Computed values

Within r²SCAN, NaLiO2 (P-6m2) is found to have a unit-cell volume (4 atoms) of 43.16 Å³.

Within PBE, Cs2Cu3Te2F (#166) is found to have a cell volume V (hexagonal axes, Z = 3) of 814.6 Å³ and a volume per atom of 33.94 Å³.

HfSnGe2O8 (#12) was studied in AM05, where its volume of the unit cell equals 263.3 Å³ and its number of atoms in the cell equals 24.

Cd6S3Se2Te (#157) was studied in Stillinger-Weber (force field), where its volume of the unit cell equals 326.1 Å³, its number of formula units Z equals 1 and its volume per atom equals 27.17 Å³.

La2Pd2O7 (#227) was studied in r²SCAN+rVV10, where its unit cell volume equals 1150 Å³, its number of formula units Z equals 8 and its volume per atom equals 13.07 Å³.

Within HISS, Ca2YTe3 (P-3m1) is found to have a unit cell volume of 185.8 Å³ and a number of atoms in the cell of 6.

Na2YAuBr6 (#225) was studied in PET-MAD-S 1.6 (machine-learned potential), where its unit-cell volume (40 atoms) equals 1384 Å³.

rock-salt ScN (Fm-3m) was studied in vdW-DF2, where its unit cell volume equals 95.84 Å³ and its number of formula units Z equals 4.